* Ni3AgCuGa3 (Pmm2): PET-MAD-S 1.6 (machine-learned potential) cell volume 103.7 Å³, number of atoms in the cell 8
* AgBiTe2 (Fd-3m): r2SCAN meta-GGA unit-cell volume 1899 Å³, number of formula units Z 16
* Ag9Ir13S24 (P-31m): HSE06 hybrid DFT unit-cell volume (Z = 1) 878.1 Å³
* Cs4AgI3 (Cmmm): rSCAN unit cell volume (Z = 2) 941.4 Å³
* RhPt5 (C2/m): HSE06 hybrid DFT unit cell volume (12 atoms) 178.6 Å³, volume per atom 14.89 Å³
* La3Ag4Si2 (C2/m): r2SCAN meta-GGA conventional cell volume (18 atoms) 434.7 Å³, volume per atom 24.15 Å³
* C16H22O14P4Pr2 (P-1): r²SCAN+rVV10 unit cell volume (58 atoms) 574.2 Å³, volume per atom 9.900 Å³
* Cs4HClBr2 (P2/m): vdW-DF-C09 unit cell volume 328.1 Å³, number of formula units Z 1, volume per atom 41.01 Å³
* C5H10N2O6 (P21): r²SCAN+rVV10 unit-cell volume (Z = 2) 392.8 Å³
* CaGe4S5 (I4/mmm): PET-OMat-S (machine-learned potential) unit cell volume (Z = 2) 421.1 Å³, volume per atom 21.06 Å³
* La2PtO4 (I4/mmm): r2SCAN meta-GGA conventional cell volume 209.7 Å³, number of formula units Z 2, volume per atom 14.98 Å³
* Fe (Fm-3m): r2SCAN meta-GGA (remark: doubtful) cell volume V (4 atoms) 39.74 Å³, volume per atom 9.934 Å³
* GdY3O6 (C2): r2SCAN meta-GGA unit cell volume (Z = 8) 1210 Å³
* CaPdF6 (Fm-3m): vdW-DF-cx unit-cell volume (Z = 4) 578.5 Å³
* Ca3Cu2O4Cl2 (I4/mmm): DFT (PBEsol) unit cell volume 309.0 Å³, number of atoms in the cell 22, volume per atom 14.05 Å³
* InAlN2 (R3m): SevenNet-0 (machine-learned potential) volume of the conventional unit cell (hexagonal axes) 318.2 Å³, number of atoms in the cell 24, volume per atom 13.26 Å³
* LuIn3 (Pm-3m): DFT-LDA cell volume (Z = 1) 89.19 Å³
* Hf3TiO8 (Pmmm): SevenNet-0 (machine-learned potential) volume of the unit cell 146.7 Å³, number of formula units Z 1
* AuAgGa4 (Pmn21): DFT (PBEsol) cell volume V 211.0 Å³, number of formula units Z 2, volume per atom 17.58 Å³
* CoNi2Cu2 (R-3m): EAM (force field) volume of the conventional unit cell (hexagonal axes) 169.8 Å³, number of formula units Z 3
* Pd (Fm-3m): revPBE volume of the unit cell (4 atoms) 62.11 Å³
* Be5ZnAs2Se3 (Imm2): r²SCAN+rVV10 unit-cell volume (22 atoms) 371.1 Å³
* Sr2CaGeTe4 (P2/m): PET-OMat-S (machine-learned potential) conventional cell volume (Z = 1) 272.7 Å³
* Th2TeS (P63/mmc): r²SCAN+rVV10 volume of the conventional unit cell 218.7 Å³, number of atoms in the cell 8
* ordered inverse spinel Zn2TiO4: r²SCAN+rVV10 cell volume (Z = 4) 299.0 Å³
* Ti2NbAl5 (I4/mmm): TM cell volume (16 atoms) 251.3 Å³, volume per atom 15.70 Å³
* Ga2AlBP4 (P3m1): PET-OMat-S (machine-learned potential) volume of the conventional unit cell (Z = 1) 148.2 Å³
* MoOCl4 (I4): HSE06+D3(BJ) cell volume 279.0 Å³, number of formula units Z 2
* rocksalt ScN (Fm-3m): WC unit cell volume 89.47 Å³, number of atoms in the cell 8
* BiCuW2O8 (P-1): HSE06 hybrid DFT volume of the unit cell 161.9 Å³, number of formula units Z 1
* FeIrO4 (I41md): r²SCAN+U conventional cell volume 253.7 Å³, number of atoms in the cell 24
* KMn2AsS (I4mm): r2SCAN meta-GGA unit cell volume 229.1 Å³, number of atoms in the cell 10